At the r²SCAN+rVV10 level, Rb4Sr2ZrNbO7N [Pc] shows a unit cell volume of 544.0 Å³ and a number of atoms in the cell of 32.